Simulation summary

AgCuZnSnTe4 in #82 / r²SCAN + spin-orbit coupling (remark: The undoped crystal's own electrons and holes change the coefficient by 10 μV/K or more up to 10²⁰ per cm³ at 300 K, up to 10²⁰ at 600 K and up to 10²⁰ at 900 K, and the second set's often at heavier doping and lower temperature too. Those values, of which some even have their sign reversed, hang on the overlap, and on giving electrons and holes the same relaxation time. r2SCAN can close a real gap. HSE06 gives these bands a gap of 0.24 eV) / S_undoped(300 K) with DOS scattering: -51 μV/K / S_undoped(600 K) with DOS scattering: -51 μV/K / S_undoped(900 K) with DOS scattering: -41 μV/K